Simulation summary

compound; symmetry; functional; result
In3ScAl2Sb6; Pmm2; HISS; conventional cell volume (Z = 1) 392.9 Å³
perovskite-type YRh₃B; -; DFT-PBEsol; "unit cell volume 71.94 Å³; number of formula units Z 1"
orthorhombic Zn₅Se₂S₂Te; Imm2; PET-OMAD-S+D3(BJ) (machine-learned potential); "unit-cell volume 426.9 Å³; number of formula units Z 2"
Ni3Cu4; C2/m; MEAM (force field); "volume of the conventional unit cell 159.7 Å³; number of formula units Z 2; volume per atom 11.41 Å³"
monoclinic Ni₈GeSi₇; Cm; MACE-MPA-0 (machine-learned potential); "cell volume V 392.9 Å³; number of atoms in the cell 32; volume per atom 12.28 Å³"
cubic Cd₃In; Pm3̄m; DFT (r2SCAN); "cell volume 91.04 Å³; number of formula units Z 1; volume per atom 22.76 Å³"
hexagonal ZrScB₄; P6/mmm; hybrid DFT (HSE06); conventional cell volume (6 atoms) 60.40 Å³
LaY2Ga3N6; C2; PET-OMAD-S (machine-learned potential); "unit cell volume 338.1 Å³; number of formula units Z 2"
orthorhombic Pd₂GeIn; C222; DFT (r2SCAN); unit-cell volume (Z = 2) 139.5 Å³
CaF2-type NiSi₂; -; RPBE; "unit cell volume 165.0 Å³; number of formula units Z 4"
GeSi3C3Sn; Pmm2; PET-MAD-S 1.6 (machine-learned potential); cell volume (Z = 1) 108.1 Å³
Eu2Mg4SiGe3; Amm2; DFT-PBEsol; "volume of the unit cell (20 atoms) 430.0 Å³; volume per atom 21.50 Å³"
monoclinic BaC₂; C2/c; hybrid DFT (HSE06); "volume of the unit cell 279.4 Å³; number of atoms in the cell 12"
V5FeRu2; Cmmm; PET-OMat-S (machine-learned potential); "unit cell volume (16 atoms) 209.4 Å³; volume per atom 13.09 Å³"
TiMoN; P4/nmm; PET-OMat-S (machine-learned potential); unit-cell volume (6 atoms) 71.85 Å³
orthorhombic WTiGe₂; Pmm2; PET-MAD-S 1.6 (machine-learned potential); "volume of the conventional unit cell 62.64 Å³; number of atoms in the cell 4"